Computed values

1. YIn2AlS6 (space group C2/c): r2SCAN+rVV10 unit cell volume 975.2 Å³, number of atoms in the cell 40